Simulation summary

Ba(BF4)(PF6) (P-62m), holes by HSE06 with spin–orbit coupling (remark: The holes are so heavy that they may hop rather than move in bands, which the calculation assumes) → Seebeck coefficient at 600 K (doping 1e+18 per cm³) 848 μV/K, Seebeck coefficient at 600 K (doping 1e+19 per cm³) 650 μV/K, Seebeck coefficient at 600 K (doping 1e+20 per cm³) 452 μV/K, Seebeck coefficient at 600 K (doping 1e+21 per cm³) 254 μV/K
KY2CuS4 (Cmcm), electrons by r2SCAN with spin–orbit coupling → Seebeck coefficient at 600 K (doping 1e+18 per cm³) -582 μV/K, Seebeck coefficient at 600 K (doping 1e+19 per cm³) -385 μV/K, Seebeck coefficient at 600 K (doping 1e+20 per cm³) -196 μV/K, Seebeck coefficient at 600 K (doping 1e+21 per cm³) -50 μV/K
monoclinic Rb₂PaF₇ (C2/c), conduction electrons by r2SCAN with spin–orbit coupling (remark: The electrons are so heavy that they may hop rather than move in bands, which the calculation assumes) → Seebeck coefficient at 600 K (doping 1e+18 per cm³) -876 μV/K, Seebeck coefficient at 600 K (doping 1e+19 per cm³) -678 μV/K, Seebeck coefficient at 600 K (doping 1e+20 per cm³) -479 μV/K, Seebeck coefficient at 600 K (doping 1e+21 per cm³) -281 μV/K
rhombohedral PdPt₃Se₈ (R3̄m), conduction electrons by HSE06 with spin–orbit coupling → Seebeck coefficient at 600 K (doping 1e+18 per cm³) -73 μV/K, Seebeck coefficient at 600 K (doping 1e+19 per cm³) -93 μV/K, Seebeck coefficient at 600 K (doping 1e+20 per cm³) -131 μV/K, Seebeck coefficient at 600 K (doping 1e+21 per cm³) -47 μV/K